{"formula": "La₂Rh₄Sn₃Sb", "sg": "P4̄m2", "xc": "r2SCAN meta-GGA", "bulk modulus [GPa]": 120}
{"formula": "CuTi₃V₂(PO₄)₆", "sg": "P1", "xc": "r2SCAN+U", "bulk modulus [GPa]": 134}
{"formula": "Ag6SiF12", "sg": "R-3", "xc": "r2SCAN meta-GGA", "bulk modulus [GPa]": 61}
{"formula": "Ti₃NiRh₂", "sg": "P4/mmm", "xc": "HSE06 hybrid DFT", "bulk modulus [GPa]": 197}
{"formula": "Ga₅NP₄", "sg": "I4̄", "xc": "DFT (PBEsol)", "bulk modulus [GPa]": 98}
{"formula": "MnPd₁₂Bi₃", "sg": "P4/mmm", "xc": "r2SCAN meta-GGA", "bulk modulus [GPa]": 146}
{"formula": "Mo2IrB3", "sg": "Cmcm", "xc": "r2SCAN+rVV10", "bulk modulus [GPa]": 328}
{"formula": "La₂YSb₃", "sg": "Immm", "xc": "r2SCAN+rVV10", "bulk modulus [GPa]": 60}
{"formula": "ScNi₄Ga₂Al", "sg": "R3̄m", "xc": "r2SCAN meta-GGA", "bulk modulus [GPa]": 151}
{"formula": "TaFe₄Ni", "sg": "F4̄3m", "xc": "r2SCAN meta-GGA", "bulk modulus [GPa]": 187}
{"formula": "Co2CuAl3", "sg": "P4/mmm", "xc": "r2SCAN meta-GGA", "bulk modulus [GPa]": 161}
{"formula": "SrPd₂S₄", "sg": "P2₁/m", "xc": "r2SCAN meta-GGA", "bulk modulus [GPa]": 56}
{"formula": "ZnSiN₂", "sg": "P4₁2₁2", "xc": "r2SCAN meta-GGA", "bulk modulus [GPa]": 209}
{"formula": "Sr₃Si₂O₇", "sg": "I4/mmm", "xc": "SevenNet-0 (machine-learned potential)", "bulk modulus [GPa]": 140}
{"formula": "V6RhSi", "sg": "Pm-3", "xc": "DFT (PBEsol)", "bulk modulus [GPa]": 222}
{"formula": "KSr₅Mn₆O₁₈", "sg": "P6₃/mcm", "xc": "r2SCAN meta-GGA", "bulk modulus [GPa]": 136}
{"formula": "Ca₂Ru₂Ge₂C", "sg": "C2/m", "xc": "r2SCAN meta-GGA", "bulk modulus [GPa]": 88}
{"formula": "Ta2Te2O11", "sg": "Imm2", "xc": "r2SCAN meta-GGA", "bulk modulus [GPa]": 104}
{"formula": "RbTaOI₄", "sg": "C2", "xc": "SevenNet-l3i5+D3(BJ) (machine-learned potential)", "bulk modulus [GPa]": 19}
{"formula": "TlMgGaCl₆", "sg": "P312", "xc": "vdW-DF2", "bulk modulus [GPa]": 22}
{"formula": "Ta₅Mo", "sg": "C2/m", "xc": "r2SCAN meta-GGA", "bulk modulus [GPa]": 212}
{"formula": "HfVSe₄", "sg": "C2/m", "xc": "r2SCAN+rVV10", "bulk modulus [GPa]": 36}
{"formula": "CaAgBiTe₃", "sg": "P2₁/m", "xc": "r2SCAN+rVV10", "bulk modulus [GPa]": 39}
{"formula": "Cd₃BeS₃Te", "sg": "R3m", "xc": "DFT (PBEsol)", "bulk modulus [GPa]": 60}
{"formula": "TiV₂O₄", "sg": "P3̄m1", "xc": "r2SCAN+U", "bulk modulus [GPa]": 104}
{"formula": "Sc5ZrN4", "sg": "C2/m", "xc": "r2SCAN meta-GGA", "bulk modulus [GPa]": 150}
{"formula": "BiZrSbO₆", "sg": "P3̄1c", "xc": "r2SCAN meta-GGA", "bulk modulus [GPa]": 142}
{"formula": "CaPt₃P", "sg": "P4/nmm", "xc": "r2SCAN meta-GGA", "bulk modulus [GPa]": 154}
{"formula": "Pd₆Au₂BP", "sg": "R3̄", "xc": "r2SCAN meta-GGA", "bulk modulus [GPa]": 166}
{"formula": "ScIrGa₃", "sg": "Pm3̄m", "xc": "r2SCAN meta-GGA", "bulk modulus [GPa]": 138}
{"formula": "Y₂ZnSi", "sg": "P2₁/m", "xc": "r2SCAN meta-GGA", "bulk modulus [GPa]": 76}
{"formula": "BaDy2S4", "sg": "Pnma", "xc": "r2SCAN+rVV10", "bulk modulus [GPa]": 67}